DFT results

| Crystal | Space group | Theory | a-axis lattice thermal conductivity at 300 K (BTE, HSE06) [W m⁻¹ K⁻¹] | κph,b (300 K, HSE06 BTE) [W m⁻¹ K⁻¹] | Phonon thermal conductivity along c at 300 K from Boltzmann transport calculations with the HSE06 hybrid functional [W m⁻¹ K⁻¹] | Phonon mean free path at which the normalized cumulative κL reaches 0.5 (BTE with HSE06, T = 300 K) [nm] | Tr(κL)/3 of the isotope-pure crystal at 300 K from the phonon Boltzmann equation with HSE06 [W m⁻¹ K⁻¹] | HSE06-BTE ratio of four-phonon to total scattering for heat-conducting modes at T = 300 K [%] |
|---|---|---|---|---|---|---|---|---|
| AlSiCN | P3m1, no. 156 | HSE06 | 350.22 | 350.22 | 240.51 | 494.3 | 321.90 | 1.6 |